First-principles data

Al3MnLa3Si2 (P-62m); r²SCAN with spin–orbit coupling; orbital magnetic moment of lanthanum with spins along the a axis: -0.001 μB
VLi2Cl4 (Cmmm); r²SCAN with spin–orbit coupling; orbital magnetic moment of vanadium with spins along the a axis: -0.022 μB; orbital magnetic moment of vanadium with spins along the b axis: -0.022 μB
TaMnFeAl (F-43m); r²SCAN with spin–orbit coupling; orbital magnetic moment of tantalum with spins along the a axis: -0.039 μB; orbital magnetic moment of iron with spins along the a axis: 0.073 μB; orbital magnetic moment of aluminum with spins along the a axis: 0.003 μB
CrOBr (chromium oxybromide) (Pmmn); r²SCAN with spin–orbit coupling; orbital magnetic moment of chromium with spins along the a axis: -0.014 μB
ScCo4P2 (P42/mnm); r²SCAN with spin–orbit coupling; m_orb(Co) for M ∥ c: 0.039 μB; orbital magnetic moment of cobalt with spins along the a axis: 0.038 μB
Pd3CuO6 (P1); r²SCAN with spin–orbit coupling; m_orb(Cu) for M ∥ [1 0.80 −0.73]: 0.020 μB; m_orb(Cu) for M ∥ [0.34 0.01 1]: 0.026 μB
Rh2RuCo (Pmmm); r²SCAN with spin–orbit coupling; orbital magnetic moment of cobalt with spins along the a axis: 0.082 μB; orbital magnetic moment of cobalt with spins along the b axis: 0.096 μB
VNa4Se4 (P42/nmc); r²SCAN with spin–orbit coupling; m_orb(V) for M ∥ c: -0.016 μB; orbital magnetic moment of vanadium with spins along the a axis: -0.016 μB
Co5IrGa6 (Cmmm); r²SCAN with spin–orbit coupling; orbital magnetic moment of iridium with spins along the b axis: 0.005 μB; orbital magnetic moment of iridium with spins along the a axis: 0.002 μB
Ga2IrNiFe2Mn2 (P-4m2); r²SCAN with spin–orbit coupling; orbital magnetic moment of nickel with spins along the b axis: 0.021 μB; orbital magnetic moment of iridium with spins along the b axis: 0.018 μB; orbital magnetic moment of nickel with spins along the a axis: 0.024 μB
MnZn2N3 (Cmc21); r²SCAN with spin–orbit coupling; m_orb(Mn) for M ∥ [0.03 1 0]: -0.015 μB
VFrCl3 (P63/mmc); r²SCAN with spin–orbit coupling; m_orb(V) for M ∥ c: -0.024 μB; orbital magnetic moment of vanadium with spins along the a axis: -0.021 μB
RhFeScSi2 (I-4m2); r²SCAN with spin–orbit coupling; orbital magnetic moment of rhodium with spins along the b axis: 0.002 μB; m_orb(Rh) for M ∥ [1 0 −0.08]: 0.000 μB
Rb2CrCl4F2 (Fmmm); r²SCAN with spin–orbit coupling; orbital magnetic moment of chromium with spins along the b axis: -0.037 μB